compound  space group  case  observed  theory  remark  result
Ga2CaBa2P4  C2/m  holes in the valence band  -  r²SCAN+SOC  The undoped crystal's own electrons and holes change the coefficient by 10 μV/K or more up to 10¹⁹ per cm³ at 600 K and up to 10²⁰ at 900 K, and the second set's often at heavier doping and lower temperature too. Those values, of which some even have their sign reversed, hang on the gap, and on giving electrons and holes the same relaxation time. r2SCAN usually makes a gap too narrow. HSE06 gives these bands a gap of 0.86 eV  maximum power factor divided by relaxation time at 300 K 22 ×10¹⁰ W/(m K² s); maximum power factor divided by relaxation time at 600 K 40 ×10¹⁰ W/(m K² s); maximum power factor divided by relaxation time at 900 K 52 ×10¹⁰ W/(m K² s)
Ni3Bi2S2  C2/m  (111) surface, ending in Ni over S  -  r2SCAN meta-GGA  -  work function Φ 4.4 eV
HgZnSe2  Cm  -  -  r²SCAN+SOC  The undoped crystal's own electrons and holes change the coefficient by 10 μV/K or more up to 10¹⁸ per cm³ at 600 K and up to 10¹⁹ at 900 K, and the second set's often at heavier doping and lower temperature too. Those values, of which some even have their sign reversed, hang on the gap, and on giving electrons and holes the same relaxation time. r2SCAN usually makes a gap too narrow. HSE06 gives these bands a gap of 0.84 eV  undoped Seebeck coefficient at 300 K in the density-of-states scattering model -536 μV/K; undoped Seebeck coefficient at 600 K in the density-of-states scattering model -253 μV/K; undoped Seebeck coefficient at 900 K in the density-of-states scattering model -163 μV/K
ZrWRe2N6  C2221  no spin  -  r2SCAN meta-GGA  -  theoretical bandgap energy 0.2 eV
IrNi2Re3(102)  Pmma  nonmagnetic calculation  -  r2SCAN meta-GGA  -  work function Φ 5.2 eV
RbNaLiBi  R3m  -  -  r²SCAN+rVV10  -  energy above the convex hull 56 meV/atom; cohesive energy of the solid 2.03 eV per atom; density 3.67 g/cm³; SOC-corrected formation energy -0.489 eV per atom
KCsI2  R-3m  -  -  r²SCAN+rVV10  -  energy above the convex hull 28 meV/atom; cohesive energy of the solid 2.87 eV per atom; density 3.58 g/cm³; SOC-corrected formation energy -1.707 eV per atom
MgSr3Si2O8  C2/c  -  -  r²SCAN shifted to the HSE06 gap  -  refractive index in the long-wavelength limit 1.72; ε_inf 2.94; n at 589 nm 1.73; static electronic birefringence 0.019; double refraction for 589 nm light 0.019; Abbe no. 65
BaSiF6  R-3m  substitutional B on the Si site  -  r²SCAN with HSE06 band edges  -  emission linewidth at 300 K for electron capture by the 0 charge state 0.82 eV
skutterudite Sn3Ir2Se3  R-3  -  -  r2SCAN meta-GGA  -  clamped-ion permittivity ε_∞ computed with the r2SCAN functional 14.25
GaAlSb2  R3m  -  -  r²SCAN+rVV10  -  density 4.90 g/cm³; energy relative to competing phases 3 meV/atom; cohesive energy of the solid 3.31 eV per atom
Sn4AgFe  I4/mcm  -  -  r2SCAN meta-GGA  -  atomic volume 22 Å3/atom
Np3AcTl2O12  C2/m  -  -  r²SCAN+U  -  V_zz at the Tl nucleus -8.65 ×10²¹ V/m²; Tl quadrupolar asymmetry parameter η_Q 0.60; V_zz at the Ac nucleus -17.7 ×10²¹ V/m²; Ac quadrupolar asymmetry parameter η_Q 0.61
KAs4O6Br  P6/mmm  K 2p3/2  -  HSE06 hybrid DFT  -  BE relative to the VBM 290.70 eV
dirhodium phosphide (111) (Fm-3m)/Ca5P3O12F(11-20) (P6_3/m) junction  -  -  -  r²SCAN+rVV10  -  closest atomic contact across the interface 2.15 Å; interface dipole Δ 1.10 eV
TaPt3 deposited on diamond(111)  -  -  -  r²SCAN with HSE06 band edges  this method failed its lab check  n-SBH 4.22 eV; p-SBH 1.08 eV
Al2AgPdLa  P4/nmm  -  -  r2SCAN meta-GGA  -  ρλ product along the least favorable axis 25.7 ×10⁻¹⁶ Ω m²
Zn3Ge5  R-3m  -  -  DFT (PBEsol)  -  wavenumber of the lowest-lying optical phonon at the Brillouin zone centre (negative if imaginary) -49.17 cm⁻¹
ThAgTlSe3  Cmcm  -  -  r²SCAN+rVV10  -  average on-site force constant of Tl 18 N/m; average on-site force constant of Ag 63 N/m; average on-site force constant of Th 157 N/m; average on-site force constant of Se 91 N/m
diamond cubic Si  -  F–Sn complex (F_{i}–Sn_{Si})  -  r2SCAN meta-GGA  -  metastable charge-state transition level (+1/0) referenced to the VBM 0.71 eV; metastable charge-state transition level (0/-1) referenced to the VBM 0.19 eV
TaAcO4  Cmc2_1  -  -  HSE06 hybrid DFT  -  net spin moment 0.0 μB/atom
tetrataenite (FeNi)  -  strained +6.75% in shear between [001] and [110]  unstrained Fe0.5Ni0.5 (alloy, Fm-3m): ordered moment = 2.6 μB (for Fe, neutron diffraction and magnetometry)  HSE12s  -  D(E) averaged from about 0.2 eV below to about 0.2 eV above E_F 0.406 states/eV per atom; spin polarisation in the vicinity of the Fermi level -51.02 %; largest single-site spin moment (m_max) 3.408 μB
In2ScTlCl6  R-3  -  -  r²SCAN+rVV10  -  theoretical smallest direct gap 3.14 eV; theoretical energy gap including spin-orbit interaction 2.96 eV
SrMg2(PO4)2  P-3  -  -  r2SCAN meta-GGA  -  B/G ratio 2.81; longitudinal elastic wave velocity (v_l) 6.42 km/s; speed of sound (transverse waves) 3.16 km/s; Debye sound velocity v_D 3.54 km/s; Θ_D 434 K; glass limit of κ_lat 1.2 W/m-K
Ca3SiO  Imma  -  -  LAK  doubtful: it includes the strain energy of another functional's geometry  heat of formation -1.6 eV per atom
Gd6WO12  R-3  -  -  r2SCAN meta-GGA  -  atomic volume 14 Å3/atom
Mo2Si  I4/mcm  -  -  DFT (PBEsol)  -  D(E) averaged from about 0.4 eV below to about 0.4 eV above E_F 0.736 states/eV per atom
2H delafossite InCuO2  -  In interstitial, growth conditions giving the lowest defect formation energy  -  r²SCAN with HSE06 band edges  further charges may be stable  ΔE_f(q = +2) with the Fermi energy at the VBM 2.25 eV; ΔE_f(q = +1) with the Fermi energy at the VBM 2.71 eV
MnTi2  I4/mmm  -  -  r²SCAN, from the Fermi surface  -  ⟨ħω_p⟩ 3.59 eV
Au2Rb6Se(0001)  R-3m  -  -  r²SCAN+rVV10  -  work function Φ 2.3 eV
B1 SiC  -  -  SiC (phase not stated): formation enthalpy = -15 kcal/mol, or -0.325 eV/atom (298 K)  SevenNet-l3i5 (machine-learned potential)  -  heat of formation 0.5 eV per atom
Ir9TaV2  P4/mmm  -  -  DFT (PBEsol)  -  D(E) averaged from about 0.4 eV below to about 0.4 eV above E_F 0.573 states/eV per atom; VRH shear modulus G 233.0 GPa; Young's modulus (Voigt–Reuss–Hill average) 573.5 GPa; C11 585.9 GPa; C12 241.3 GPa; C13 237.4 GPa